Computed values

According to r²SCAN+rVV10, triclinic Ag₂AuIrCl₈ (P1̄) has a magnetization M of 0.0 μ_B/atom. According to DFT-r2SCAN, hexagonal SrScSi₄N₇ (P6₃mc) has a magnetization M of 0.0 μ_B/atom. According to DFT-r2SCAN, tetragonal CeMgGeH (P4/nmm) has a magnetization M of 0.2 μ_B/atom. According to DFT-PBEsol, Mn3Fe3PtCo (P4mm) (+1.5% biaxial strain in the (001) plane, other dimensions held) (remark: doubtful) has a magnetization M of 0.8 μ_B/atom. At the DFT-PBEsol level, tetragonal Mg₅Pt₆Tl (P4/mmm) shows a magnetization M of 0.0 μ_B/atom. At the DFT-r2SCAN level, trigonal Ni₂Pd₅Cu₄Au (P3̄m1) (remark: the magnetic order is undecided) shows a magnetization M of 0.2 μ_B/atom. At the DFT-r2SCAN level, Zr5Bi3 (P63/mcm) shows a magnetization M of 0.2 μ_B/atom. At the r²SCAN+U level, triclinic LiNpO₂(PO₄) (P1̄) shows a magnetization M of 0.1 μ_B/atom. According to DFT-r2SCAN, Hf2ZrFe9 (R-3m) has a magnetization M of 1.5 μ_B/atom. At the DFT-HSE06 level, cubic ordered Ga₀.₂₅Al₀.₇₅As (P4̄3m) shows a magnetization M of 0.0 μ_B/atom. At the DFT-r2SCAN level, tetragonal Tl₄TiO₄ (P4/mbm) shows a magnetization M of 0.0 μ_B/atom. According to r²SCAN+U, monoclinic BaPu₂Cl₈ (Cm) has a magnetization M of 0.9 μ_B/atom. According to r²SCAN+U, monoclinic CrSb(PO₄)₂ (P2₁/m) has a magnetization M of 0.0 μ_B/atom. At the r²SCAN+U+rVV10 level, trigonal MgMnSnCl₆ (P3̄1c) shows a magnetization M of 0.0 μ_B/atom. According to r²SCAN+U, monoclinic Tl₂SrV₃F₁₂ (C2/m) has a magnetization M of 0.2 μ_B/atom. According to DFT-r2SCAN, orthorhombic La₄IrCu₃ (Pmm2) has a magnetization M of 0.1 μ_B/atom. At the r²SCAN+U level, rhombohedral MnOF (R3̄m) shows a magnetization M of 0.0 μ_B/atom. According to DFT-r2SCAN, Ta4Ag3Al4C2 (P-3m1) has a magnetization M of 0.0 μ_B/atom. At the DFT-r2SCAN level, trigonal BaMg₂O₃ (P3̄m1) shows a magnetization M of 0.0 μ_B/atom. According to DFT-r2SCAN, orthorhombic Al₄SiC₄ (Pnma) has a magnetization M of 0.0 μ_B/atom. According to DFT-r2SCAN, cubic CoAl₂ (Fd3̄m) has a magnetization M of 0.0 μ_B/atom. According to r²SCAN+rVV10, monoclinic C₁₃H₉CoNO₅ (C2/c) has a magnetization M of 0.1 μ_B/atom. At the DFT-r2SCAN level, Zr3Fe5P4 (Pm) shows a magnetization M of 0.0 μ_B/atom. According to DFT-r2SCAN, tetragonal ScNpZrO₆ (P4₂nm) has a magnetization M of 0.2 μ_B/atom.